Computed values

At the r2SCAN level, Zr6MnAl2 (P-62m) (remark: With all its spins parallel, the crystal lies 25 meV per spin above this order in r2SCAN, which is far more than in the model. So its spins don't follow the model, and none of these values can be relied on) shows a site-averaged Mn spin moment ms in atom-centred spheres of 2.83 μ_B.